Computed values

hexagonal LiPF₆·3H₂O [#186] was studied in r²SCAN+rVV10, where its magnetic moment equals 0.00 μB/formula unit.
rhombohedral NaTlO₂ [#166] was studied in r²SCAN, where its magnetic moment equals 0.00 μB/formula unit.
BeAl7Ta16O48 [Cmmm] was studied in r²SCANh (remark: the magnetic order is undecided), where its magnetic moment equals 1.00 μB/formula unit.
Cu5FeO4 [Aea2] was studied in r²SCAN, where its magnetic moment equals 0.00 μB/formula unit.